HSE06 gives AuNaH₂ in R3̄m a calculated bandgap energy of 2.62 eV.